rhombohedral K$_{2}$H$_{6}$GeO$_{6}$ (R$\bar{3}$)
functional: r²SCAN
lowest optical phonon at the zone centre (negative if imaginary): 111.2 cm⁻¹
mean electronic relative permittivity: 2.569
long-wavelength refractive index (mean over directions): 1.603
birefringence (extraordinary less ordinary index): 0.027

trigonal Al$_{4}$GaInP$_{6}$ (P3m1)
functional: PET-MAD-S 1.6 (machine-learned potential)
lowest optical phonon at the zone centre (negative if imaginary): 45.93 cm⁻¹
mean lattice thermal conductivity at 300 K: 37.09 W/(m K)
lattice thermal conductivity across the c axis at 300 K: 46.75 W/(m K)
lattice thermal conductivity along the c axis at 300 K: 17.77 W/(m K)
mean lattice thermal conductivity at 300 K with a single isotope of each element: 37.44 W/(m K)

cubic SnLa$_{3}$O (Pm$\bar{3}$m), +1.6% biaxial strain in the (001) plane, other dimensions held
functional: SevenNet-0 (machine-learned potential)
lowest optical phonon at the zone centre (negative if imaginary): 30.30 cm⁻¹

orthorhombic InTiHf$_{3}$ (Imm2), +3% uniaxial strain along [100], other dimensions held
functional: PBEsol
lowest optical phonon at the zone centre (negative if imaginary): 49.77 cm⁻¹

NaAu2PSe4 (I222), at 1.5 GPa
functional: PBEsol
lowest optical phonon at the zone centre (negative if imaginary): -31.14 cm⁻¹

trigonal SnPb$_{5}$S$_{5}$Te (P3m1)
functional: rVV10
lowest optical phonon at the zone centre (negative if imaginary): 20.61 cm⁻¹

tetragonal SnCd$_{4}$S$_{5}$ (I4/mmm), at 2 GPa
functional: PBEsol
lowest optical phonon at the zone centre (negative if imaginary): 40.83 cm⁻¹

Ag2CdGeS2Se2 (Fmm2)
functional: PBEsol
lowest optical phonon at the zone centre (negative if imaginary): 27.73 cm⁻¹

hexagonal PbCdBa (P6$_{3}$/mmc)
functional: WC
remark: doubtful: it relaxed to a cell whose proportions differ from the given one's by over 8%
lowest optical phonon at the zone centre (negative if imaginary): -55.47 cm⁻¹

tetragonal BAl$_{4}$As$_{5}$ (I$\bar{4}$)
functional: GFN1-xTB (tight binding)
lowest optical phonon at the zone centre (negative if imaginary): 79.01 cm⁻¹

AlAsO4 (P3121), -0.75% biaxial strain in the (0001) plane
functional: PET-OMat-S (machine-learned potential)
lowest optical phonon at the zone centre (negative if imaginary): 50.00 cm⁻¹

trigonal NbHfZrN$_{3}$ (P3m1), -2.25% biaxial strain in the (0001) plane
functional: r²SCAN
lowest optical phonon at the zone centre (negative if imaginary): 121.2 cm⁻¹

CuZrP2 (P4/nmm)
functional: PET-OMat-S (machine-learned potential)
lowest optical phonon at the zone centre (negative if imaginary): 99.08 cm⁻¹

monoclinic CaClI (C2/m), +1.5% uniaxial strain along [001]
functional: HSE06+D3
lowest optical phonon at the zone centre (negative if imaginary): 44.08 cm⁻¹

monoclinic Zn$_{2}$Mg$_{3}$O$_{5}$ (C2/m)
functional: HSE06
lowest optical phonon at the zone centre (negative if imaginary): 139.9 cm⁻¹

monoclinic ZrSe$_{2}$Br$_{2}$ (C2/m)
functional: r2SCAN+D3(BJ)
lowest optical phonon at the zone centre (negative if imaginary): 53.27 cm⁻¹